Computed values

formula, functional, theoretical energy gap of a single layer in vacuum [eV]
1T-zirconium diselenide, r2SCAN+D4, 0.86